We ran bond-order (force field) on ZnCd2Te3 in Cmc21 and found that its unit cell volume (Z = 4) is 759.6 Å³.
When CsPbBrCl2 perovskite in P4/mmm is calculated with DFT-PBE, the unit cell volume (Z = 1) is 197.4 Å³ and the volume per atom is 39.47 Å³.
When cubic SrCaZrVO6 in F-43m is calculated with DFT-r2SCAN, the unit cell volume is 500.8 Å³ and the number of atoms in the cell is 40.
We ran DFT-HSE06 on monoclinic TiZnCd2In3 in C2/m and found that its unit cell volume is 310.7 Å³, its number of formula units Z is 2 and its volume per atom is 22.19 Å³.
We ran r2SCAN+rVV10 on LaAuSe in P63/mmc and found that its unit cell volume (Z = 2) is 146.8 Å³.
When PtAu in Imma is calculated with PET-OMAD-S (machine-learned potential), the unit cell volume is 254.2 Å³, the number of atoms in the cell is 16 and the volume per atom is 15.89 Å³.
We ran PET-OMAD-S (machine-learned potential) on orthorhombic TaPd6Cu5 in Cmmm and found that its unit cell volume (Z = 2) is 323.5 Å³.
We ran DFT-r2SCAN on hexagonal Rh3Ir in P6_3/mmc and found that its unit cell volume is 111.5 Å³ and its number of formula units Z is 2.
When orthorhombic FeBrCl in Cmc2_1 is calculated with r2SCAN+U+rVV10, the unit cell volume (12 atoms) is 282.7 Å³ and the volume per atom is 23.56 Å³.
When orthorhombic TiTaO4 in Cmmm is calculated with RPBE, the unit cell volume is 139.9 Å³, the number of formula units Z is 2 and the volume per atom is 11.65 Å³.
When PdNiSi in P4/nmm is calculated with DFT-PBEsol, the unit cell volume (6 atoms) is 74.51 Å³.
When hexagonal BaAu5 in P6/mmm is calculated with DFT-PBEsol, the unit cell volume is 134.1 Å³, the number of formula units Z is 1 and the volume per atom is 22.35 Å³.
We ran PET-OMat-S (machine-learned potential) on tetragonal Sn13C in I-4m2 and found that its unit cell volume is 931.6 Å³, its number of atoms in the cell is 28 and its volume per atom is 33.27 Å³.
We ran DFT-PBEsol on trigonal PbZnSSe in P3m1 and found that its unit cell volume is 109.9 Å³ and its number of atoms in the cell is 4.
When orthorhombic Nb2TiVS2O6 in Amm2 is calculated with DFT-PBEsol, the unit cell volume is 299.8 Å³, the number of atoms in the cell is 24 and the volume per atom is 12.49 Å³.
We ran r2SCAN+rVV10 on CsKTl2Te2 in P-3m1 and found that its unit cell volume is 228.8 Å³, its number of formula units Z is 1 and its volume per atom is 38.13 Å³.
We ran DFT-PBEsol on Ag2CuIn in Pmn21 and found that its unit cell volume (8 atoms) is 131.4 Å³.
When tetragonal SrLaCrO4 in I4mm is calculated with DFT-PBE, the unit cell volume is 187.9 Å³ and the number of atoms in the cell is 14.
We ran DFT-r2SCAN on TiMo5IrAg in Pmm2 and found that its unit cell volume is 124.9 Å³, its number of atoms in the cell is 8 and its volume per atom is 15.61 Å³.
We ran DFT-r2SCAN on triclinic LiZnI7 in P1 and found that its unit cell volume is 370.6 Å³ and its number of atoms in the cell is 9.
When triclinic Cu2ZnIrO6 in P1 is calculated with r2SCAN+U, the unit cell volume is 107.2 Å³ and the number of formula units Z is 1.
When orthorhombic Co2Ga3Sn in Fmm2 is calculated with BEEF-vdW, the unit cell volume is 383.5 Å³ and the number of formula units Z is 4.
We ran DFT-PBEsol on monoclinic Ag2Ga2Te3S in C2 and found that its unit cell volume is 437.3 Å³ and its number of formula units Z is 2.
We ran HSEsol on tetragonal double perovskite Sr2GaSbO6 and found that its unit cell volume (Z = 2) is 237.0 Å³.
We ran DFT-PBEsol on tetragonal Ta7VCr2Mn2 in I4mm and found that its unit cell volume is 360.2 Å³, its number of atoms in the cell is 24 and its volume per atom is 15.01 Å³.
We ran MACE-MPA-0 (machine-learned potential) on cubic Hf4Au4In3Ga in P-43m and found that its unit cell volume is 267.2 Å³ and its number of formula units Z is 1.
We ran DFT-PBE on ThCr2Si2-type BaFe2As2 (remark: doubtful) and found that its unit cell volume is 197.7 Å³ and its number of formula units Z is 2.
We ran r2SCAN+rVV10 on Ti3Rh3SiP2 in P-62m and found that its unit cell volume is 124.0 Å³ and its number of formula units Z is 1.
When rhombohedral CuGeAsTe in R3m is calculated with r2SCAN+rVV10, the unit cell volume (hexagonal axes) is 290.5 Å³, the number of atoms in the cell is 12 and the volume per atom is 24.21 Å³.
We ran DFT-r2SCAN on PbSc2HfO6 in R3 and found that its unit cell volume (hexagonal axes, 30 atoms) is 390.6 Å³.
When monoclinic Sn3Ta7O20 in C2/c is calculated with DFT-r2SCAN, the unit cell volume (Z = 4) is 1570 Å³.
We ran DFT (LDA) on hexagonal V4GaSnC2 in P-6m2 and found that its unit cell volume is 96.26 Å³ and its number of formula units Z is 1.